DFT results

| Crystal | Symmetry | System | Functional | Thermopower at n = 10¹⁹ cm⁻³ and T = 600 K with a scattering rate proportional to the density of states [uV/K] | Thermopower at 600 K for 10¹⁹ cm⁻³ hole doping with a scattering rate proportional to the density of states [uV/K] |
|---|---|---|---|---|---|
| NbTe3I | C2/c | temperature: 600, bands: hse06, doping: 19 | Boltzmann transport with scattering in proportion to the density of states (r2SCAN's bands fitted to HSE06's, with spin-orbit coupling) | -418 | 397 |
| LiAuGa2Te4 | I-42m, tetragonal | temperature: 600, bands: hse06, doping: 19 | Boltzmann transport with scattering in proportion to the density of states (r2SCAN's bands fitted to HSE06's, with spin-orbit coupling) | -217 | 196 |